KAs₄O₆Br (P6/mmm) / LDA (remark: doubtful) / orientationally averaged effective hole mass (harmonic average): 0.994 m_0